* crystalline Ni3V on amorphous HfO2: DFT-r2SCAN (remark: a learned potential made the glass) separated-electrode WF 4.623 eV, unrelaxed work of separation 2.472 J/m²
* crystalline WN on amorphous HfO2: DFT-r2SCAN (remark: a learned potential made the glass) separated-electrode WF 3.965 eV, unrelaxed work of separation 2.595 J/m²
* film of TcZr on a-HfO2: DFT-r2SCAN (remark: a learned potential made the glass) separated-electrode WF 3.503 eV, unrelaxed work of separation 3.214 J/m²
* film of Pb3Tc on a-HfO2: DFT-r2SCAN (remark: a learned potential made the glass) separated-electrode WF 3.91 eV, unrelaxed work of separation 0.263 J/m²
* W3Ca on amorphous ZrO2: DFT-r2SCAN (remark: a learned potential made the glass) separated-electrode WF 2.87 eV, unrelaxed work of separation 2.81 J/m²
* film of crystalline Ir3Hf on a-Al2O3, with 4.5 O/nm² at the interface: DFT-r2SCAN (remark: a learned potential made the glass) separated-electrode WF 4.642 eV, unrelaxed work of separation 2.873 J/m²
* film of Hf3Pt on a-ZrO2: DFT-r2SCAN (remark: a learned potential made the glass) separated-electrode WF 3.644 eV, unrelaxed work of separation 4.421 J/m²
* film of AlSi on a-HfO2: DFT-r2SCAN (remark: a learned potential made the glass) separated-electrode WF 4.16 eV, unrelaxed work of separation 2.35 J/m²
* film of Ir3Co on a-ZrO2: DFT-r2SCAN (remark: a learned potential made the glass) separated-electrode WF 5.041 eV, unrelaxed work of separation 2.047 J/m²
* film of crystalline Mo3TaN4 on a-ZrO2, with 2 O/nm² at the interface: DFT-r2SCAN (remark: a learned potential made the glass) separated-electrode WF 4.887 eV, unrelaxed work of separation 3.719 J/m²
* film of Sc3Zn on a-HfO2: DFT-r2SCAN (remark: a learned potential made the glass) separated-electrode WF 3.10 eV, unrelaxed work of separation 4.05 J/m²
* film of crystalline Ti3AlN4 on a-HfSiO4, with 7 O/nm² at the interface: DFT-r2SCAN (remark: a learned potential made the glass) separated-electrode WF 5.718 eV